Computed values

ordered Mg0.5Zn0.5S [I4_1/amd], using the MgCdS2 cell parameters by HSE → calculated minimum direct band gap 2.257 eV
Al1 Cd1 F5 [Immm] by optB88-vdW → calculated energy gap 4.78 eV
Hf1 In1 Sc1 Zr1 [P4/nmm] by r²SCAN → smallest hafnium–hafnium separation d_min 3.09 Å, smallest scandium–scandium separation d_min 3.09 Å, minimum zirconium–indium bond distance d_min 3.09 Å
C1 Co3 Y1 [Pm-3m] by r2SCAN + spin-orbit coupling → m_orb(Y) for M ∥ a -0.006 μB, m_orb(Co) for M ∥ a 0.035 μB
C4H12F4O2S2Sn2 [P-1] by rVV10 → softest optical mode frequency at q = 0 (negative if unstable) 52.02 cm^-1
vanadyl hydroxide (VO(OH)2) [C2/c] by r2SCAN+U+rVV10 → magnetic polarization J 0.23 T
Al1 Ga1 Zn1 Zr1 [Pmmm] by r²SCAN → ⟨V_Bader⟩(Zr) 15.3 Å3, ⟨V_Bader⟩(Zn) 16.7 Å3, ⟨V_Bader⟩(Ga) 19.2 Å3, ⟨V_Bader⟩(Al) 15.0 Å3
Pt3 Se7 Ta1 Te1 [Pm] by optB88-vdW → density of states within about 0.4 eV of the Fermi energy 0.398 states/eV per atom
Zr9Al4O3 [P63/mmc] by r²SCAN (remark: metallic, and in good metals electrons carry most of the heat) → ratio of bulk modulus to shear modulus 1.77, longitudinal sound velocity v_L 6.38 km s⁻¹, speed of sound (transverse waves) 3.62 km s⁻¹, Debye sound velocity v_D 4.03 km s⁻¹, Debye characteristic temperature 467 K, minimum lattice contribution to the thermal conductivity 1.2 W/mK
Ra2PaAmO6 [Fm-3m] by r2SCAN shifted to the HSE06 gap → direct absorption edge (α = 10 μm⁻¹) 3.29 eV, 589 nm absorption coefficient due to k-conserving transitions 0.00 per μm, limiting efficiency of a 0.5-micrometre-thick solar cell based on the direct absorption spectrum 0.5 %
Bi1 La2 Pd2 [P4/mbm], (110)-oriented surface, half a layer of Bi termination above La by r2SCAN+rVV10 → surface formation energy 1.13 J/m²
Hf0.49Ti0.29Al0.22O1.89 glass by r2SCAN+rVV10 (remark: a learned potential made the glass) → mass density 6.82 g cm⁻³